Within r2SCAN, HfTiCo2Sb2 [Pm] is found to have a hole effective mass along the a axis of 1.2 m_e, a hole effective mass along b of 1.4 m_e and a m_h* (⊥ ab plane) of 1.9 m_e.
Cs2MoO2S2 [C2/c] was studied in r2SCAN+rVV10, where its m_h* (∥ c) equals 1.4 m_e and its hole effective mass along b equals 1.5 m_e.
NpIBr3 [Pmma] was studied in r2SCAN+rVV10, where its hole effective mass along b equals 0.65 m_e.
orthorhombic C₁₀H₈Br₂CdN₂ [Pban] was studied in r2SCAN+rVV10, where its m_h* (∥ c) equals 0.42 m_e.
C6H8CuN10O2 [P21/c] was studied in r2SCAN+rVV10, where its m_h* (∥ c) equals 3.8 m_e and its hole effective mass along b equals 4.3 m_e.
Within r2SCAN+rVV10, Cs4Dy3HoSe8 [R-3m] is found to have an in-plane (ab) hole effective mass of 0.51 m_e and a m_h* (∥ c) of 3.9 m_e.
Within r2SCAN+U, AgNiF3 [R-3c] is found to have an in-plane (ab) hole effective mass of 6.9 m_e and a m_h* (∥ c) of 31 m_e.
Within r2SCAN, rhombohedral EuPdF₆ [R-3] is found to have an in-plane (ab) hole effective mass of 6.5 m_e and a m_h* (∥ c) of 5.9 m_e.